{"formula": "tetragonal BaTaIr", "sg": "P4/nmm", "xc": "PET-MAD-S 1.6 (machine-learned potential)", "unit cell volume [Å³]": 172.1, "number of formula units Z": 2}
{"formula": "cubic TiOs2Ge", "sg": "Fm-3m", "xc": "r2SCAN meta-GGA", "unit cell volume (Z = 4) [Å³]": 225.2}
{"formula": "Ag2Te3", "sg": "R-3m", "xc": "r²SCAN+D3(BJ)", "unit cell volume (hexagonal axes) [Å³]": 379.8, "number of atoms in the cell": 15}
{"formula": "beta-HgS", "xc": "MS-PBEl", "unit cell volume (Z = 4) [Å³]": 212.4, "volume per atom [Å³]": 26.55}
{"formula": "trigonal Ti3CuAl2", "sg": "P3m1", "xc": "OFR2", "unit cell volume (Z = 1) [Å³]": 94.30}
{"formula": "AlB2-type MgB2", "xc": "DFT-LDA", "unit cell volume [Å³]": 27.62, "number of formula units Z": 1}
{"formula": "BaSrCa4F12", "sg": "C2/m", "xc": "PBE+D3(BJ)", "unit cell volume (36 atoms) [Å³]": 547.5, "volume per atom [Å³]": 15.21}
{"formula": "bcc K", "xc": "DFT (PBE)", "unit cell volume [Å³]": 146.1, "number of atoms in the cell": 2}